DFT results

At the r2SCAN meta-GGA level, NaTlSeTe (I212121) shows a computed energy band gap of 1.01 eV.

According to HSE06 hybrid DFT, Cs4La3ErS8 (R-3m) (remark: 4f levels left out) has a computed energy band gap of 3.19 eV.

Measurements on KPb2Cl5 (P21/c) find a band gap of 4.79 eV (monoclinic). According to PBEsol-1/2, KPb2Cl5 (P21/c) (on the r2SCAN+rVV10 structure) (remark: it relaxed far from the starting structure) has a computed energy band gap of 5.23 eV.

As measured, unstrained PtS2 (P-3m1) has a band gap of 0.95 eV (layer-type structure). At the DFT-LDA level, 1T-PtS2 (+3% (10-10) biaxial strain, out-of-plane dimension fixed) shows a computed energy band gap of 0.00 eV.

At the HSE06 hybrid DFT level, trigonal ordered CuIn0.75Ga0.25O2 (#164) shows a computed energy band gap of 1.73 eV.

According to DD-r2SCANH, tetragonal AlScAgLiS4 (#82) has a computed energy band gap of 4.14 eV.

At the r2SCAN meta-GGA level, monoclinic CdAu4P12 (#14) shows a computed energy band gap of 0.64 eV.

At the HISS level, triclinic Al2BeTe3Se (#1) shows a computed energy band gap of 2.71 eV.